Kwant, on bands from HSE06 with spin-orbit coupling gives Zn2Ga2O5 in R3m, #160 (remark: or less) a peak forward tunnelling current of -6 log₁₀ of A/cm² and a tunnelling current at a reverse bias of 0.3 V of -6 log₁₀ of A/cm².